r2SCAN+rVV10 gives Ga2AlF7 (Cmcm) a volume of the conventional unit cell (40 atoms) of 460.8 Å³. r2SCAN+rVV10 predicts that BrCl3F4 (P-1) has a volume of the conventional unit cell (Z = 2) of 327.7 Å³. r2SCAN+U predicts that La3Mn2As2F7 (Amm2) has a volume of the conventional unit cell (28 atoms) of 487.8 Å³. hybrid DFT (HSE06) gives HfZrMoSi2 (Cmmm) a volume of the conventional unit cell of 335.0 Å³, a number of formula units Z of 4 and a volume per atom of 16.75 Å³. hybrid DFT (HSE06) predicts that B2AlInPAs3 (Cm) has a volume of the conventional unit cell of 298.5 Å³ and a number of atoms in the cell of 16. DFT-LDA predicts that Sn3GeO8 (Immm) has a volume of the conventional unit cell of 269.7 Å³ and a number of atoms in the cell of 24. DFT (r2SCAN) gives FeRh2Al3 (P4/mmm) a volume of the conventional unit cell (Z = 1) of 75.62 Å³. MACE-MPA-0 (machine-learned potential) predicts that Sc6HfZr (Pmm2) has a volume of the conventional unit cell of 186.2 Å³ and a number of formula units Z of 1. PET-MAD-S 1.6 (machine-learned potential) predicts that MgSnAs2 (Cm) has a volume of the conventional unit cell (8 atoms) of 223.1 Å³. MS2 predicts that Ti2InGa (P4/mmm) has a volume of the conventional unit cell of 67.89 Å³ and a number of formula units Z of 1. DFT (r2SCAN) gives Cu5AgP (P4/mmm) a volume of the conventional unit cell (Z = 1) of 92.33 Å³. DFT (PBEsol) predicts that Li3Sn (Fm-3m) has a volume of the conventional unit cell (Z = 4) of 275.5 Å³. r2SCAN+rVV10 predicts that CaGeTe2 (Pm) has a volume of the conventional unit cell (Z = 1) of 122.0 Å³. TM gives delta-Pd2Al3 (P-3m1) a volume of the conventional unit cell of 78.78 Å³ and a number of atoms in the cell of 5. PBE+D3(BJ) gives ZnGeN2 (R3m) a volume of the conventional unit cell (hexagonal axes, 12 atoms) of 140.5 Å³. hybrid DFT (HSE06) gives Ti2Mo5Co (Pmmm) a volume of the conventional unit cell of 119.7 Å³ and a number of atoms in the cell of 8.